First-principles data

[GGA-PBEsol] C2 Nb3 P2 Ta1 in #156: E_form = -0.9 eV per atom
[r2SCAN with HSE06 band edges] Dy2O3 (dysprosium oxide) in #206, chromium interstitial (remark: further charges may be stable; 4f levels left out): trap level E_t − E_v (+4/+3) = 0.72 eV, trap depth E_c − E_t (+4/+3) = 4.77 eV, trap level E_t − E_v (+3/+2) = 3.15 eV, trap depth E_c − E_t (+3/+2) = 2.33 eV, trap level E_t − E_v (+2/+1) = 3.95 eV, trap depth E_c − E_t (+2/+1) = 1.53 eV
[r2SCAN+DMFT at 600 K with a fixed double counting] Fe11Co2Pt3 intermetallic in #221, double counting: fixed, bands: r2scan, kelvin: 600: spectral weight on magnetic ions normalised to the total at the poorer edge of the DMFT energy gap, assigned 0 if there is no gap or a broad band sets it = 0.00 %, DMFT lasting moment m averaged over the Fe sites = 2.30 Bohr magnetons
[r²SCAN] MnRh4 intermetallic in #87: principal EFG component V_zz at the Mn site = 0.26 ×10²¹ V/m², asymmetry parameter of the electric field gradient at Mn = 0.00, unsigned quadrupole coupling constant (QCC) of Mn = 2.11 MHz, highest pure quadrupole resonance frequency of manganese = 0.633 MHz, principal EFG component V_zz at the Rh site = 1.23 ×10²¹ V/m², asymmetry parameter of the electric field gradient at Rh = 0.34
[r²SCAN] Mg3Ag2Ga2 in Immm: volume-normalised absorption cross-section of a small spherical particle in water over 400–700 nm = 9.0 μm²/μm³, volume-normalised absorption cross-section of a small spherical particle in water over 700–1350 nm = 3.0 μm²/μm³
[r2SCAN shifted to the HSE06 gap] Ac2HfO2N2 in I4/mmm: calculated offset of the absorption onset above the band gap = 0.17 eV, photon energy at which the direct absorption coefficient reaches 10 μm⁻¹ = 4.39 eV, α_dir(589 nm) = 0.00 per μm, ideal solar cell efficiency η (thickness L = 0.5 μm, direct absorption) = 14.4 %
[r2SCAN+rVV10] Br4 F2 K2 Nb1 in #12: NN Nb–F separation = 1.90 Å, NN Nb–Br separation = 2.61 Å, NN K–F separation = 3.15 Å
[r2SCAN with HSE06 band edges] In1 O3 Si1 in #162, fluorine replacing oxygen, optimal growth conditions for forming the defect: charge-state +1 formation energy (E_F at the VB maximum) = -1.97 eV, charge-state 0 formation energy (E_F at the VB maximum) = 1.27 eV, charge-state -1 formation energy (E_F at the VB maximum) = 5.26 eV
[HSE06 + spin-orbit coupling] Ba6 S3 Se2 Te1 in #12, p-type carriers: Seebeck coefficient at 600 K and a carrier concentration of 1e+18 cm⁻³ = 565 uV/K, Seebeck coefficient at 600 K and a carrier concentration of 1e+19 cm⁻³ = 368 uV/K, Seebeck coefficient at 600 K and a carrier concentration of 1e+20 cm⁻³ = 178 uV/K, Seebeck coefficient at 600 K and a carrier concentration of 1e+21 cm⁻³ = 54 uV/K
[LDA] Hf2 Pt1 Se4 Te2, neutral platinum-on-selenium antisite defect (site 3 of 4) in a sheet, 27-atom supercell, referenced to the pure elements (remark: doubtful: it includes the strain energy of another functional's geometry): energy of formation = 1.9 eV
[r²SCAN] B2 Ba1 O4 in #74: barium 5p occupation number per atom = 5.9, occupied Ba 5p band centre relative to the VBM = -10.60 eV, boron 2p occupation number per atom = 1.0, occupied B 2p band centre relative to the VBM = -5.48 eV, oxygen 2p occupation number per atom = 5.0, occupied O 2p band centre relative to the VBM = -3.06 eV
[r²SCAN] As1 Cu3 Mo1 Se3 in #28: high-frequency dielectric constant ε_∞ (r2SCAN) = 8.68